[the study of a defect in DD-RSH-CAM (on r2SCAN's structures)] orthorhombic thallium uranium oxide Tl2U2O7 [No. 74], substitutional N on the O site: donor ionisation energy EC − ED calculated with DD-RSH-CAM = 2.15 eV, EA − E_VBM of the defect (DD-RSH-CAM) = 2.21 eV, DD-RSH-CAM energy separation between the deepest defect level and the nearer of the VBM and CBM = 2.15 eV
[a hydrogen-like model (on r2SCAN+rVV10's band mass)] orthorhombic intermetallic Ba2CaBi2 [No. 36], Sr interstitial (remark: a hydrogen-like estimate): donor ionisation energy EC − ED calculated with DD-RSH-CAM = 0.02 eV, DD-RSH-CAM energy separation between the deepest defect level and the nearer of the VBM and CBM = 0.09 eV
[the study of a defect in DD-RSH-CAM (with r2SCAN+rVV10's lattice and size correction)] rhombohedral Al2MgS2Se2 [No. 166], missing Al atom: donor ionisation energy EC − ED calculated with DD-RSH-CAM = 2.40 eV, EA − E_VBM of the defect (DD-RSH-CAM) = 1.60 eV, DD-RSH-CAM energy separation between the deepest defect level and the nearer of the VBM and CBM = 1.60 eV